1. gamma-Si3N4, B_{Si} defect, site 8a at 0.12 0.12 0.12, in the growth that favours it most: r2SCAN with HSE06 band edges formation energy at the VBM for charge state +1 4.31 eV, formation energy at the VBM for charge state 0 4.55 eV, formation energy at the VBM for charge state -1 5.23 eV
2. orthorhombic Sc2 Se3 in Fddd, O_{Se} defect, site 16e at 0.37 0.12 0.12, in the growth that favours it most: r2SCAN with HSE06 band edges formation energy at the VBM for charge state 0 0.91 eV
3. rutile SnO2 in P42/mnm, La on Sn's site, in the growth that favours it most: r2SCAN with HSE06 band edges (remark: further charges may be stable) formation energy at the VBM for charge state +1 4.22 eV, formation energy at the VBM for charge state 0 4.14 eV, formation energy at the VBM for charge state -1 5.09 eV
4. ThNBr in P4/nmm, O on N's site, in the growth that favours it most: r2SCAN+rVV10 with HSE06 band edges (remark: further charges may be stable) formation energy at the VBM for charge state +1 -3.37 eV
5. orthorhombic S4 Y2 Zn1 in Pnma, vanadium dopant on a Zn site, in the growth that favours it most: r2SCAN with HSE06 band edges (remark: further charges may be stable) formation energy at the VBM for charge state +3 -2.01 eV, formation energy at the VBM for charge state +2 -1.70 eV, formation energy at the VBM for charge state +1 -1.04 eV, formation energy at the VBM for charge state 0 0.94 eV, formation energy at the VBM for charge state -1 4.08 eV, formation energy at the VBM for charge state -2 7.63 eV
6. monoclinic B5 Na1 O9 Pb1 in P2_1/c, H_{i} defect, in the growth that favours it most: r2SCAN with HSE06 band edges formation energy at the VBM for charge state +1 -1.90 eV, formation energy at the VBM for charge state 0 2.83 eV, formation energy at the VBM for charge state -1 5.64 eV
7. tetragonal Pt1 Ru1 Sn2 Ta2 in I-42d, Ge_{Sn} defect, in the growth that favours it most: r2SCAN with HSE06 band edges formation energy at the VBM for charge state 0 0.16 eV
8. monoclinic Bi2Te2O5(TeO3)2, Cl_{O} defect, site 4e at 0.06 0.65 0.34, in the growth that favours it most: r2SCAN with HSE06 band edges (remark: further charges may be stable) formation energy at the VBM for charge state +1 -1.00 eV
9. monoclinic Ac1 Bi3 S6 in P2_1/m, Eu_{Bi} defect, site 2e at 0.81 0.25 0.52, in the growth that favours it most: r2SCAN+rVV10 with HSE06 band edges formation energy at the VBM for charge state 0 0.34 eV, formation energy at the VBM for charge state -1 1.42 eV, formation energy at the VBM for charge state -2 3.65 eV
10. tetragonal Ga2 S1 Si1 in I-42d, N_{Si} defect, in the growth that favours it most: r2SCAN with HSE06 band edges formation energy at the VBM for charge state +1 1.50 eV, formation energy at the VBM for charge state -1 4.29 eV
11. hexagonal Te1 Zn1 in P6_3mc, In_{Zn} defect, site 2b at 1/3 2/3 0.75, in the growth that favours it most: r2SCAN+rVV10 with HSE06 band edges formation energy at the VBM for charge state +1 -0.61 eV, formation energy at the VBM for charge state -1 2.84 eV
12. CdSiP2 chalcopyrite, P_{Cd} defect, in the growth that favours it most: r2SCAN with HSE06 band edges formation energy at the VBM for charge state +3 0.60 eV, formation energy at the VBM for charge state +2 0.70 eV, formation energy at the VBM for charge state +1 1.13 eV, formation energy at the VBM for charge state 0 2.15 eV, formation energy at the VBM for charge state -1 3.56 eV, formation energy at the VBM for charge state -2 5.92 eV
13. orthorhombic AgGaS2, V_{Ga} defect, in the growth that favours it most: r2SCAN with HSE06 band edges (remark: further charges may be stable) formation energy at the VBM for charge state -3 6.43 eV
14. rhombohedral As1 La1 Se1 Sr1 in R3m, Mg_{La} defect, in the growth that favours it most: r2SCAN+rVV10 with HSE06 band edges formation energy at the VBM for charge state 0 1.75 eV, formation energy at the VBM for charge state -1 1.78 eV
15. tetragonal Ba3 Hf2 O7 in I4/mmm, K_{Ba} defect, site 4e at 0 0 0.19, in the growth that favours it most: r2SCAN with HSE06 band edges formation energy at the VBM for charge state 0 1.08 eV, formation energy at the VBM for charge state -1 1.87 eV
16. Pb2ZrTiO6 in R3m, Sn on Ti's site, in the growth that favours it most: r2SCAN with HSE06 band edges formation energy at the VBM for charge state +2 0.91 eV, formation energy at the VBM for charge state +1 -0.09 eV, formation energy at the VBM for charge state 0 0.11 eV
17. FeAs4 in C2221, Ge on As's site, site 8c at 0.22 0.48 0.7, in the growth that favours it most: r2SCAN with HSE06 band edges formation energy at the VBM for charge state 0 1.12 eV, formation energy at the VBM for charge state -1 1.14 eV
18. Ba2MgGa2P4 in C2/m, Al on Mg's site, in the growth that favours it most: r2SCAN with HSE06 band edges formation energy at the VBM for charge state +1 -0.01 eV, formation energy at the VBM for charge state 0 0.90 eV
19. CdBeSe2 in Pna21, Se vacancy, site 4a at 0.11 0.15 0.6, in the growth that favours it most: r2SCAN with HSE06 band edges formation energy at the VBM for charge state +2 -0.73 eV, formation energy at the VBM for charge state +1 0.73 eV, formation energy at the VBM for charge state 0 1.63 eV, formation energy at the VBM for charge state -1 4.56 eV, formation energy at the VBM for charge state -2 7.43 eV
20. triclinic In2 Se1 Te3 Zn1 in P1, Mg_{In} defect, site 1a at 0.48 0.52 1.0, in the growth that favours it most: r2SCAN+rVV10 with HSE06 band edges formation energy at the VBM for charge state 0 1.44 eV, formation energy at the VBM for charge state -1 1.48 eV
21. chalcopyrite CuAlSe2 in I-42d, Al vacancy, in the growth that favours it most: r2SCAN with HSE06 band edges (remark: further charges may be stable) formation energy at the VBM for charge state -2 3.10 eV, formation energy at the VBM for charge state -3 4.88 eV
22. tetragonal Cd5 O1 S4 in I-4m2, V_{O} defect, in the growth that favours it most: r2SCAN with HSE06 band edges (remark: further charges may be stable) formation energy at the VBM for charge state +2 -2.18 eV, formation energy at the VBM for charge state 0 0.62 eV
23. orthorhombic Ca2 O3 Zn1 in Cmc2_1, N_{O} defect, site 4a at 0 0.37 0.05, in the growth that favours it most: r2SCAN with HSE06 band edges formation energy at the VBM for charge state +3 -0.35 eV, formation energy at the VBM for charge state +2 0.08 eV, formation energy at the VBM for charge state +1 1.67 eV, formation energy at the VBM for charge state 0 2.90 eV, formation energy at the VBM for charge state -1 5.09 eV
24. hexagonal As1 Ca1 Cu1 in P6_3/mmc, V_{Ca} defect, in the growth that favours it most: r2SCAN with HSE06 band edges formation energy at the VBM for charge state 0 0.30 eV, formation energy at the VBM for charge state -1 0.30 eV, formation energy at the VBM for charge state -2 0.33 eV
25. Cu2HgO4 in I41/a, In on Hg's site, in equilibrium with the phases into which the crystal would decompose: r2SCAN with HSE06 band edges (remark: further charges may be stable) formation energy at the VBM for charge state +1 -1.34 eV
26. okayamalite (Ca2SiB2O7), V_{B} defect, in the growth that favours it most: r2SCAN with HSE06 band edges (remark: further charges may be stable) formation energy at the VBM for charge state -3 13.59 eV
27. orthorhombic Al1 Se5 Sr2 Tb1 in Cmc2_1, Tb_{Sr} defect, site 4a at 0 0.12 0.36, in the growth that favours it most: r2SCAN+rVV10 with HSE06 band edges (remark: further charges may be stable) formation energy at the VBM for charge state +1 -1.42 eV, formation energy at the VBM for charge state 0 1.00 eV
28. marcasite FeS2 in Pnnm, Fe vacancy, in the growth that favours it most: r2SCAN with HSE06 band edges (remark: further charges may be stable) formation energy at the VBM for charge state +2 0.28 eV, formation energy at the VBM for charge state +1 0.70 eV, formation energy at the VBM for charge state 0 1.31 eV, formation energy at the VBM for charge state -1 2.31 eV, formation energy at the VBM for charge state -2 3.46 eV
29. monoclinic Ag1 Al1 Cd1 Te3 in Cm, Si_{Al} defect, in the growth that favours it most: r2SCAN+rVV10 with HSE06 band edges formation energy at the VBM for charge state +1 0.23 eV, formation energy at the VBM for charge state 0 1.01 eV, formation energy at the VBM for charge state -1 2.14 eV
30. monoclinic Ga7 In1 N8 in Cm, H_{i} defect, in the growth that favours it most: r2SCAN with HSE06 band edges formation energy at the VBM for charge state +1 0.18 eV, formation energy at the VBM for charge state -1 5.22 eV
31. perovskite CaSnO3, Li_{Ca} defect, in the growth that favours it most: r2SCAN with HSE06 band edges formation energy at the VBM for charge state +2 1.25 eV, formation energy at the VBM for charge state 0 2.01 eV, formation energy at the VBM for charge state -1 3.20 eV
32. In2Se3 in Imm2, Dy on In's site, in the growth that favours it most: r2SCAN+rVV10 with HSE06 band edges formation energy at the VBM for charge state +1 1.37 eV, formation energy at the VBM for charge state 0 1.49 eV